Simulation summary

BaIn2Te4 (I422, No. 97) was studied in r2SCAN+rVV10 and r2SCAN, where its effective LO phonon energy ħω_LO equals 17 meV.
InSiTe (R-3m, No. 166) was studied in r2SCAN+rVV10 and r2SCAN, where its effective LO phonon energy ħω_LO equals 20 meV.
Sr2Zn2O2TeSe (P3m1, No. 156) was studied in r2SCAN meta-GGA, where its effective LO phonon energy ħω_LO equals 34 meV.
LaAgMgTe3 (P21/m) was studied in r2SCAN+rVV10 and r2SCAN, where its effective LO phonon energy ħω_LO equals 22 meV.
Within r2SCAN+rVV10 and r2SCAN, CsBaVS4 (Pnma) is found to have an effective LO phonon energy ħω_LO of 18 meV.
Within r2SCAN+rVV10 and r2SCAN, RbLaSe2 (R-3m, No. 166) is found to have an effective LO phonon energy ħω_LO of 23 meV.